Calculated properties

Al6C3N2 (#166) by r²SCAN -> unit cell volume (hexagonal axes, 33 atoms) 357.1 Å³
NiPd2Te2 (#115) by r²SCAN -> unit cell volume (5 atoms) 96.35 Å³
Na2TaNbO6 (#15) by GGA-PBE -> cell volume V (40 atoms) 559.4 Å³
SrAu2Al (R-3m) by optB88-vdW -> cell volume (hexagonal axes, Z = 3) 287.0 Å³
ScZnNiIn (#216) by HSE -> unit cell volume (16 atoms) 262.5 Å³
KInS (#63) by GGA-PBEsol -> volume of the unit cell 336.6 Å³, number of atoms in the cell 12, volume per atom 28.05 Å³
Ga8PAs3Sb4 (#160) by GGA-PBEsol -> volume of the unit cell (hexagonal axes) 1211 Å³, number of formula units Z 3
Zr2HgZn2 (P4/mbm) by r²SCAN -> unit cell volume (10 atoms) 187.2 Å³
Ge3SSeTe (#44) by PET-OMat-S (machine-learned potential) -> cell volume 294.2 Å³, number of formula units Z 2, volume per atom 24.52 Å³
YCoIrGe2 (#119) by GGA-PBEsol -> conventional cell volume 163.5 Å³, number of formula units Z 2
IrS2 (Pnma) by vdW-DF3-opt2 -> volume of the unit cell 403.7 Å³, number of formula units Z 8
K16PdTi15S40 (P1) by r²SCANh -> cell volume 1746 Å³, number of formula units Z 1